First-principles data

With r²SCAN, we obtain for Ni$_{4}$Re (No. 87) a unit cell volume (Z = 2) of 111.7 Å³.